DFT results

Task: estimate the r²SCAN result for MgHfMn2 [P1].
Answer: total spin moment 0.00 μB per formula unit

Q: What does r²SCAN give for Hf$_{3}$SnO$_{8}$ [P-1]?
A: The total spin moment is 0.00 μB per formula unit.

Task: estimate the r²SCAN+rVV10 result for NbTe2 [R-3m].
Answer: total spin moment 0.85 μB per formula unit

Task: estimate the r²SCAN result for In2FeCo9N3 [P-3m1] (remark: another spin order may be lower).
Answer: total spin moment 14.64 μB per formula unit

Task: estimate the r²SCAN+rVV10 result for α-Sr2VO4 [I4/mmm] (remark: other calculations of this phase find no net moment).
Answer: total spin moment 1.00 μB per formula unit

Q: What does HSE give for MnRuP$_{4}$ [P2/m] (remark: another spin order may be lower)?
A: The total spin moment is 1.00 μB per formula unit.

Q: What does HSE06+D3(BJ) give for VMo$_{2}$S$_{5}$Se [P3m1] (remark: another spin order may be lower)?
A: The total spin moment is 0.99 μB per formula unit.

Task: estimate the r²SCAN+rVV10 result for LiZnP (lithium zinc phosphide) [F-43m].
Answer: total spin moment 0.00 μB per formula unit

Q: What does r²SCAN give for SrW$_{2}$O$_{7}$ [P1]?
A: The total spin moment is 0.00 μB per formula unit.

Q: What does r²SCAN give for YCo$_{2}$Cu [R3m]?
A: The total spin moment is 2.63 μB per formula unit.

Task: estimate the r²SCAN+rVV10 result for K$_{2}$PtTe$_{2}$ [Immm].
Answer: total spin moment 0.00 μB per formula unit

Task: estimate the r²SCAN result for EuOs$_{2}$Si$_{2}$ [I4/mmm].
Answer: total spin moment 6.97 μB per formula unit